Calculated properties

Pu2Rb2O7 (Imma, orthorhombic) was studied in r2SCAN, where its total magnetic moment per atom equals 0.27 μB per atom.